Computed values

tetragonal Au2InGaTe4 in I-4 by r2SCAN+rVV10 => energy above the ground-state hull 41 meV atom⁻¹, cohesive energy per atom 3.15 eV/atom, density of states at the Fermi level 0.003 per eV per atom, bare Sommerfeld coefficient 0.048 mJ/(mol K²), mass density 7.26 g/cm3, energy of formation including the spin-orbit interaction -0.219 eV/atom
orthorhombic Ca2NiSn2 in Pmmn by DFT (r2SCAN) => energy above the ground-state hull 0.0 meV atom⁻¹, cohesive energy per atom 3.67 eV/atom, density of states at the Fermi level 0.47 per eV per atom, bare Sommerfeld coefficient 5.55 mJ/(mol K²), mass density 5.05 g/cm3, energy of formation including the spin-orbit interaction -0.603 eV/atom
tetragonal Fe6NiPtN2 in I4/mmm by PBEsol+DMFT => electronic specific heat coefficient 209.6 mJ/(mol K²)
Zn2SnSe4 in I-4 by r2SCAN+rVV10 => isochoric heat capacity CV at T = 50 K 63.7 J/(mol K), isochoric heat capacity CV at T = 100 K 119.7 J/(mol K), isochoric heat capacity CV at T = 200 K 156.8 J/(mol K), isochoric heat capacity CV at T = 298 K 165.9 J/(mol K), isochoric heat capacity CV at T = 600 K 172.2 J/(mol K), isochoric heat capacity CV at T = 1000 K 173.6 J/(mol K)
Y4Ga6Al7 in Im-3m by DFT (r2SCAN) => energy above the ground-state hull 30 meV atom⁻¹, cohesive energy per atom 3.94 eV/atom, density of states at the Fermi level 0.36 per eV per atom, bare Sommerfeld coefficient 14.4 mJ/(mol K²), mass density 4.95 g/cm3
cubic Pd6HfSn in Fm-3m by DFT (r2SCAN) => orientation-averaged linear thermal expansion coefficient αL(300 K) 11.60 ×10⁻⁶ K⁻¹, macroscopic Grüneisen parameter at 300 K 2.541, Cp (300 K) 198.48 J/(mol K), absolute entropy at 298.15 K 304.32 J/(mol K)
tetragonal LaYO2Te in I4mm by DFT (r2SCAN) => S_vib at 50 K 18.5 J/(mol K), S_vib at 100 K 52.0 J/(mol K), S_vib at 200 K 107.0 J/(mol K), S_vib at 298 K 148.5 J/(mol K), S_vib at 600 K 229.0 J/(mol K), S_vib at 1000 K 291.5 J/(mol K)
tetragonal ZrPd2Au in I4/mmm, (1 0 0) facet, 6.0 Å film by PBEsol+DMFT => electronic specific heat coefficient 11.700 mJ/(mol K²)
monoclinic ZrAu6Al in C2/m by DFT (r2SCAN) => energy above the ground-state hull 57 meV atom⁻¹, cohesive energy per atom 4.08 eV/atom, density of states at the Fermi level 0.25 per eV per atom, bare Sommerfeld coefficient 4.64 mJ/(mol K²), mass density 15.39 g/cm3, energy of formation including the spin-orbit interaction -0.374 eV/atom
Sr3Ga2N4 in C2/c by DFT (r2SCAN) => isochoric heat capacity CV at T = 50 K 39.6 J/(mol K), isochoric heat capacity CV at T = 100 K 93.6 J/(mol K), isochoric heat capacity CV at T = 200 K 157.5 J/(mol K), isochoric heat capacity CV at T = 298 K 187.2 J/(mol K), isochoric heat capacity CV at T = 600 K 213.3 J/(mol K), isochoric heat capacity CV at T = 1000 K 220.5 J/(mol K)
hexagonal V2Ni3Si in P63/mmc by DFT (r2SCAN) => energy above the ground-state hull 0.0 meV atom⁻¹, cohesive energy per atom 5.09 eV/atom, density of states at the Fermi level 0.46 per eV per atom, bare Sommerfeld coefficient 6.48 mJ/(mol K²), mass density 7.26 g/cm3
tetragonal V2Ru in I4/mmm by DFT-PBEsol => min. optical phonon freq. at Γ (imag. as negative) 200.6 cm-1, orientation-averaged linear thermal expansion coefficient αL(300 K) 6.467 ×10⁻⁶ K⁻¹, linear thermal expansivity normal to the c-axis at 300 K 6.748 ×10⁻⁶ K⁻¹, linear expansion coefficient α∥c at 300 K 5.904 ×10⁻⁶ K⁻¹, macroscopic Grüneisen parameter at 300 K 1.692, Cp (300 K) 69.69 J/(mol K)
YbBi2 in Cmcm by r2SCAN+rVV10 => energy above the ground-state hull 0.0 meV atom⁻¹, cohesive energy per atom 3.10 eV/atom, density of states at the Fermi level 0.53 per eV per atom, bare Sommerfeld coefficient 3.78 mJ/(mol K²), mass density 11.19 g/cm3, energy of formation including the spin-orbit interaction -0.630 eV/atom
monoclinic Co2RhSe6 in C2/m by DFT (r2SCAN) => energy above the ground-state hull 16 meV atom⁻¹, cohesive energy per atom 3.72 eV/atom, density of states at the Fermi level 0.22 per eV per atom, bare Sommerfeld coefficient 4.68 mJ/(mol K²), mass density 7.13 g/cm3
orthorhombic BaCuF5 in Immm by DFT (r2SCAN) => isochoric heat capacity CV at T = 50 K 42.7 J/(mol K), isochoric heat capacity CV at T = 100 K 85.4 J/(mol K), isochoric heat capacity CV at T = 200 K 129.5 J/(mol K), isochoric heat capacity CV at T = 298 K 148.4 J/(mol K), isochoric heat capacity CV at T = 600 K 166.6 J/(mol K), isochoric heat capacity CV at T = 1000 K 171.5 J/(mol K)
hexagonal Sc6VTe2 in P-62m by DFT (r2SCAN) => energy above the ground-state hull 1 meV atom⁻¹, cohesive energy per atom 4.33 eV/atom, density of states at the Fermi level 0.57 per eV per atom, bare Sommerfeld coefficient 12.06 mJ/(mol K²), mass density 4.64 g/cm3, energy of formation including the spin-orbit interaction -0.614 eV/atom
tetragonal Ni4Cd3Al in I4/mmm, on the lattice of Pd4Cd3Al by PBEsol+DMFT => electronic specific heat coefficient 20.224 mJ/(mol K²)
monoclinic Ti3Te2Se2 in C2/m by DFT (r2SCAN) => energy above the ground-state hull 64 meV atom⁻¹, cohesive energy per atom 4.43 eV/atom, density of states at the Fermi level 0.43 per eV per atom, bare Sommerfeld coefficient 7.14 mJ/(mol K²), mass density 5.91 g/cm3, energy of formation including the spin-orbit interaction -1.050 eV/atom
rhombohedral SrNiGe2 in R-3m by DFT (r2SCAN) => energy above the ground-state hull 16 meV atom⁻¹, cohesive energy per atom 4.08 eV/atom, density of states at the Fermi level 0.30 per eV per atom, bare Sommerfeld coefficient 2.88 mJ/(mol K²), mass density 5.99 g/cm3
orthorhombic Ni9AlB8 in Cmcm by DFT (r2SCAN) => energy above the ground-state hull 21 meV atom⁻¹, cohesive energy per atom 5.55 eV/atom, density of states at the Fermi level 0.46 per eV per atom, bare Sommerfeld coefficient 19.6 mJ/(mol K²), mass density 7.02 g/cm3
triclinic Ca2La3NpN6 in P-1 by DFT (r2SCAN) => energy above the ground-state hull 39 meV atom⁻¹, cohesive energy per atom 5.55 eV/atom, density of states at the Fermi level 0.008 per eV per atom, bare Sommerfeld coefficient 0.22 mJ/(mol K²), mass density 6.74 g/cm3, energy of formation including the spin-orbit interaction -1.470 eV/atom
orthorhombic Pd3In2P in Cmcm by DFT (r2SCAN) => energy above the ground-state hull 23 meV atom⁻¹, cohesive energy per atom 3.95 eV/atom, density of states at the Fermi level 0.37 per eV per atom, bare Sommerfeld coefficient 5.28 mJ/(mol K²), mass density 8.96 g/cm3
tetragonal CoAg7 in I4/mmm, on the lattice of CoPd7 by PBEsol+DMFT => electronic specific heat coefficient 32.432 mJ/(mol K²)
tetragonal Sr2Zn3Ga4Ge in P-4m2 by DFT (r2SCAN) => energy above the ground-state hull 54 meV atom⁻¹, cohesive energy per atom 2.72 eV/atom, density of states at the Fermi level 0.32 per eV per atom, bare Sommerfeld coefficient 7.6 mJ/(mol K²), mass density 5.88 g/cm3